First-principles data

Task: estimate the Eliashberg theory (on r²SCAN's linear response, with PBEsol's spin-orbit correction) result for Ir3Mo2B5 (Imm2).
Answer: Sommerfeld coefficient γ in r2SCAN, with any correction for spin-orbit coupling 11.11 mJ/(mol K²), superconducting temperature by anisotropic Eliashberg theory in r2SCAN, with any correction for spin-orbit coupling 0.4 K, electron-phonon coupling λ 0.38, superconducting temperature by isotropic Eliashberg theory 0.3 K, London penetration depth without defects in r2SCAN, with any correction for spin-orbit coupling 59 nm and coherence length without defects 1409 nm

Q: What does r²SCAN with the coupling to phonons give for TiYB4 (P6/mmm)?
A: The Sommerfeld coefficient γ in r2SCAN, with any correction for spin-orbit coupling is 4.37 mJ/(mol K²).

Q: What does r²SCAN with the coupling to phonons give for Zr2Cd3 (I4/mmm) (spin-orbit: if heavy)?
A: The Sommerfeld coefficient γ in r2SCAN, with any correction for spin-orbit coupling is 11.44 mJ/(mol K²).

Task: estimate the Eliashberg theory (on r²SCAN's linear response, with PBEsol's spin-orbit correction) result for HfSiAs (P4/nmm).
Answer: Sommerfeld coefficient γ in r2SCAN, with any correction for spin-orbit coupling 3.05 mJ/(mol K²), superconducting temperature by anisotropic Eliashberg theory in r2SCAN, with any correction for spin-orbit coupling 1.0 K, electron-phonon coupling λ 0.46, superconducting temperature by isotropic Eliashberg theory 0.8 K, London penetration depth without defects in r2SCAN, with any correction for spin-orbit coupling 47 nm and coherence length without defects in r2SCAN, with any correction for spin-orbit coupling 867 nm

Q: What does r²SCAN with the coupling to phonons give for CuSc2Si3 (Fmmm)?
A: The Sommerfeld coefficient γ in r2SCAN, with any correction for spin-orbit coupling is 4.95 mJ/(mol K²).

Task: estimate the r²SCAN with the coupling to phonons result for Ti2GeSi (P2_1/m).
Answer: Sommerfeld coefficient γ in r2SCAN, with any correction for spin-orbit coupling 2.40 mJ/(mol K²)